Task: estimate the PET-OMAD-S (machine-learned potential) result for CaF2 (space group Fm-3m) (started as fluorite).
Answer: bulk modulus K 83 GPa
When CaF2 (Fm-3m) is measured, the bulk modulus is 86.3 GPa (fluorite, 298 K, adiabatic).

Task: estimate the r2SCAN + spin-orbit coupling result for NASICON-type AgO$_{12}$P$_3$Sn$_2$.
Answer: valence-band spin splitting 0.00 meV, k-linear spin-splitting coefficient of the valence band 0.00 eV Å, conduction band spin-splitting energy 0.00 meV and CB spin-splitting coefficient α 0.00 eV Å